Computed values

Within DFT-PBEsol, monoclinic K2AuLiS2 in C2/m is found to have a cell volume of 340.2 Å³ and a number of formula units Z of 2.
tetragonal LiBaCuS2 in P4/nmm was studied in r2SCAN+rVV10, where its volume of the unit cell equals 193.6 Å³ and its number of atoms in the cell equals 10.
monoclinic Pt10Au3Zn3 in C2/m was studied in DFT-r2SCAN, where its cell volume V (Z = 4) equals 981.1 Å³.
Within DFT-PBEsol, orthorhombic SrCaSnO4 in Cmcm is found to have a unit cell volume (Z = 4) of 399.6 Å³.
Within DFT-r2SCAN, hexagonal BaPt2Zn3 in P6/mmm is found to have a cell volume V (Z = 1) of 117.4 Å³ and a volume per atom of 19.56 Å³.
rhombohedral ordered CdS0.25Te0.75 in R3m was studied in MACE-MPA-0 (machine-learned potential), where its volume of the conventional unit cell (hexagonal axes, 24 atoms) equals 818.1 Å³.
trigonal SbPO3F4 in P3m1 was studied in r2SCAN+D4, where its unit-cell volume equals 120.7 Å³, its number of atoms in the cell equals 9 and its volume per atom equals 13.41 Å³.
Within r2SCAN+rVV10, orthorhombic Rb2Mn3S4 in Ibam is found to have a unit cell volume of 864.7 Å³ and a number of atoms in the cell of 36.